DFT results

Calculations on the tetragonal SnO2(110)/orthorhombic CaSO4(100) interface with r2SCAN+rVV10 yield a separation work of 0.462 J/m², a shortest nearest-neighbour distance across the interface of 2.31 angstrom and an interface dipole of 0.671 eV.
Calculations on the hexagonal BaNiO3(10-10)/rhombohedral La4Ti3O12(0001) interface with r2SCAN+rVV10 yield a separation work of 1.03 J/m², a shortest nearest-neighbour distance across the interface of 2.65 angstrom and an interface dipole of -1.14 eV.
Calculations on the orthorhombic HfSi2(010)/tetragonal AgGaS2(103) interface with r2SCAN+rVV10 (remark: this method failed a lab check: work of separation) yield a separation work of 1.72 J/m².
Calculations on Fm-3m LiCl(100) on Pnma SrCO3(101) with r2SCAN+rVV10 yield a separation work of 0.387 J/m², a shortest nearest-neighbour distance across the interface of 1.94 angstrom and an interface dipole of 0.771 eV.
With r2SCAN+rVV10, we obtain for the cubic TlBr(110)/cubic RbBr(110) interface a separation work of 0.369 J/m², a shortest nearest-neighbour distance across the interface of 3.33 angstrom and an interface dipole of 0.658 eV.
Calculations on the orthorhombic RuSb2(110)/tetragonal InGaP2(112) [zincblende (110)] interface with r2SCAN+rVV10 yield a separation work of 0.915 J/m², a shortest nearest-neighbour distance across the interface of 2.49 angstrom and an interface dipole of -0.430 eV.
Calculations on Fd-3m Ag2MoO4(111) on P21/c XeF4(100) with r2SCAN+rVV10 yield a separation work of 0.64 J/m², a shortest nearest-neighbour distance across the interface of 1.95 angstrom and an interface dipole of -1.11 eV.
With r2SCAN+rVV10, we obtain for Im-3m K(100) on Fm-3m HfB12(100) a separation work of 1.14 J/m², a shortest nearest-neighbour distance across the interface of 2.91 angstrom and a work function of K minus that of HfB12 of -2.53 eV.
With r2SCAN+rVV10, we obtain for the tetragonal LaCuOS(001)/antifluorite K2Te(110) interface, coincidence cell 2 a separation work of 0.804 J/m² and a shortest nearest-neighbour distance across the interface of 2.56 angstrom.
With r2SCAN+rVV10, we obtain for P63/mmc Tb(10-10) on R-3m NaTmS2(10-14) (remark: this method failed a lab check: work of separation) a separation work of 1.01 J/m².
With r2SCAN+rVV10, we obtain for the cubic BaSe(100)/orthorhombic Mg2SiO4(100) interface a separation work of 1.09 J/m², a shortest nearest-neighbour distance across the interface of 2.48 angstrom and an interface dipole of 0.26 eV.
With r2SCAN+rVV10, we obtain for the cubic Si(110)/cubic Ge(110) interface, coincidence cell 3 a separation work of 3.00 J/m², a smallest atom-to-atom distance between the two slabs of 2.41 angstrom and an interface dipole of 0.10 eV.